Computed values

| Crystal | Symmetry | Theory | Result |
|---|---|---|---|
| GaScYN3 | No. 156 | DFT (PBE) | cell volume (Z = 1) 71.56 Å³ |
| CrBaO3 | No. 20 | r2SCAN+U | volume of the unit cell (140 atoms) 1785 Å³ |
| K2SiO3 | No. 14 | optB86b-vdW | cell volume 1198 Å³; number of formula units Z 12 |
| Ni2Hf | No. 139 | DFT (PBE) | cell volume V 84.69 Å³; number of formula units Z 2 |
| In3AlP4 | No. 215 | WC | unit cell volume 195.6 Å³; number of formula units Z 1 |
| Ga3InSe4 | No. 186 | r2SCAN+rVV10 | cell volume (16 atoms) 411.2 Å³ |
| RbVCl6 | Imm2 | SevenNet-0 (machine-learned potential) | cell volume 513.6 Å³; number of formula units Z 2 |
| GdSnN | P4/nmm | MACE-MPA-0 (machine-learned potential) | unit cell volume (Z = 2) 133.8 Å³ |
| MgPd3Cu2 | P-3m1 | r2SCAN+rVV10 | volume of the unit cell 81.96 Å³; number of formula units Z 1 |
| Hg2PdI6 | P-1 | vdW-DF3-opt2 | unit cell volume (9 atoms) 329.0 Å³ |
| Al2InN3 | No. 156 | DFT (PBEsol) | conventional cell volume (12 atoms) 144.7 Å³ |
| GaZn2Au8 | No. 12 | HSE06 hybrid DFT | volume of the conventional unit cell 370.6 Å³; number of formula units Z 2 |
| InZn2AgSe4 | No. 121 | DFT (PBEsol) | cell volume 395.2 Å³; number of formula units Z 2; volume per atom 24.70 Å³ |
| CaMgB12 | P4/mmm | r2SCAN meta-GGA | cell volume V (14 atoms) 139.6 Å³ |
| Sc2AgAuSn2S8 | Imm2 | r2SCAN meta-GGA | unit-cell volume (28 atoms) 618.9 Å³ |
| Hg3Ca | No. 221 | r2SCAN meta-GGA | conventional cell volume (Z = 1) 99.96 Å³ |